First-principles data

CsGaH4 [Pnma] | r2SCAN | vibrational free energy at 50 K 126 meV atom⁻¹ | vibrational free energy at 100 K 122 meV atom⁻¹ | vibrational free energy at 200 K 106 meV atom⁻¹ | vibrational free energy at 298 K 85 meV atom⁻¹ | vibrational free energy at 600 K -8 meV atom⁻¹ | vibrational free energy at 1000 K -177 meV atom⁻¹
Ca2Pd3Ge [R-3m] | r2SCAN | vibrational free energy at 50 K 25 meV atom⁻¹ | vibrational free energy at 100 K 21 meV atom⁻¹ | vibrational free energy at 200 K -2 meV atom⁻¹ | vibrational free energy at 298 K -35 meV atom⁻¹ | vibrational free energy at 600 K -182 meV atom⁻¹ | vibrational free energy at 1000 K -436 meV atom⁻¹
K2CdSn [Cmcm] | r2SCAN | vibrational free energy at 50 K 14 meV atom⁻¹ | vibrational free energy at 100 K 4 meV atom⁻¹ | vibrational free energy at 200 K -30 meV atom⁻¹ | vibrational free energy at 298 K -76 meV atom⁻¹ | vibrational free energy at 600 K -263 meV atom⁻¹ | vibrational free energy at 1000 K -571 meV atom⁻¹
TmAl3 [Pm-3m] | r2SCAN | vibrational free energy at 50 K 39 meV atom⁻¹ | vibrational free energy at 100 K 37 meV atom⁻¹ | vibrational free energy at 200 K 23 meV atom⁻¹ | vibrational free energy at 298 K -1 meV atom⁻¹ | vibrational free energy at 600 K -116 meV atom⁻¹ | vibrational free energy at 1000 K -327 meV atom⁻¹
Ba2ZnN2 [I4/mmm] | r2SCAN | vibrational free energy at 50 K 38 meV atom⁻¹ | vibrational free energy at 100 K 34 meV atom⁻¹ | vibrational free energy at 200 K 13 meV atom⁻¹ | vibrational free energy at 298 K -18 meV atom⁻¹ | vibrational free energy at 600 K -153 meV atom⁻¹ | vibrational free energy at 1000 K -390 meV atom⁻¹
Mg2MnWO6 [R3] | r²SCAN+U | vibrational free energy at 50 K 70 meV atom⁻¹ | vibrational free energy at 100 K 69 meV atom⁻¹ | vibrational free energy at 200 K 61 meV atom⁻¹ | vibrational free energy at 298 K 47 meV atom⁻¹ | vibrational free energy at 600 K -33 meV atom⁻¹ | vibrational free energy at 1000 K -194 meV atom⁻¹
MgCl2·H2O [Pnma] | r²SCAN+rVV10 | vibrational free energy at 50 K 131 meV atom⁻¹ | vibrational free energy at 100 K 129 meV atom⁻¹ | vibrational free energy at 200 K 117 meV atom⁻¹ | vibrational free energy at 298 K 98 meV atom⁻¹ | vibrational free energy at 600 K 7 meV atom⁻¹ | vibrational free energy at 1000 K -163 meV atom⁻¹
YPdF5 [P-1] | r2SCAN | vibrational free energy at 50 K 46 meV atom⁻¹ | vibrational free energy at 100 K 43 meV atom⁻¹ | vibrational free energy at 200 K 26 meV atom⁻¹ | vibrational free energy at 298 K 1 meV atom⁻¹ | vibrational free energy at 600 K -117 meV atom⁻¹ | vibrational free energy at 1000 K -330 meV atom⁻¹
SrCaGaGeN [P21/m] | r2SCAN | vibrational free energy at 50 K 37 meV atom⁻¹ | vibrational free energy at 100 K 34 meV atom⁻¹ | vibrational free energy at 200 K 17 meV atom⁻¹ | vibrational free energy at 298 K -11 meV atom⁻¹ | vibrational free energy at 600 K -138 meV atom⁻¹ | vibrational free energy at 1000 K -364 meV atom⁻¹
GdCoGa2 [Cmmm] | r2SCAN | vibrational free energy at 50 K 27 meV atom⁻¹ | vibrational free energy at 100 K 22 meV atom⁻¹ | vibrational free energy at 200 K 1 meV atom⁻¹ | vibrational free energy at 298 K -32 meV atom⁻¹ | vibrational free energy at 600 K -176 meV atom⁻¹ | vibrational free energy at 1000 K -427 meV atom⁻¹
MgZn2TeO6 [C2/c] | r2SCAN | vibrational free energy at 50 K 71 meV atom⁻¹ | vibrational free energy at 100 K 70 meV atom⁻¹ | vibrational free energy at 200 K 62 meV atom⁻¹ | vibrational free energy at 298 K 47 meV atom⁻¹ | vibrational free energy at 600 K -34 meV atom⁻¹ | vibrational free energy at 1000 K -196 meV atom⁻¹
monocelsian (BaAl2Si2O8) | r2SCAN | vibrational free energy at 50 K 90 meV atom⁻¹ | vibrational free energy at 100 K 88 meV atom⁻¹ | vibrational free energy at 200 K 80 meV atom⁻¹ | vibrational free energy at 298 K 65 meV atom⁻¹ | vibrational free energy at 600 K -10 meV atom⁻¹ | vibrational free energy at 1000 K -163 meV atom⁻¹